Computed values

At the r2SCAN level, Ge₃Se₄ (space group P3̄, trigonal) shows a ρ of 4.51 g/cm3, an E_hull (compound itself excluded from the hull) of 1 meV/atom and a crystal binding energy relative to isolated atoms of 3.38 eV/atom. At the r2SCAN+rVV10 level, Rb₃AuPb₄ (space group Pmmn, orthorhombic) shows a ρ of 6.68 g/cm3, an E_hull (compound itself excluded from the hull) of -18 meV/atom and a crystal binding energy relative to isolated atoms of 2.67 eV/atom.